Calculated properties

r2SCAN+rVV10 gives BiLaCs2S4 [P2/m] a cell volume of 249.5 Å³, a number of atoms in the cell of 8 and a volume per atom of 31.19 Å³.
PET-OMAD-S (machine-learned potential) gives CrN [P-6m2] a unit cell volume of 15.63 Å³ and a number of atoms in the cell of 2.
SevenNet-0 (machine-learned potential) predicts that AlLiF4 [R-3m] has a volume of the conventional unit cell (hexagonal axes, Z = 3) of 170.5 Å³.
DFT-r2SCAN predicts that NbMo [Pm-3m] has a cell volume V of 33.36 Å³ and a number of formula units Z of 1.